First-principles data

SevenNet-0 (machine-learned potential) gives Hf2Ga3Si (Fddd) a cell volume V of 838.2 Å³ and a number of atoms in the cell of 48.

r2SCAN+SOC predicts that SnAg (P63/mmc) has a cell volume V (4 atoms) of 92.37 Å³.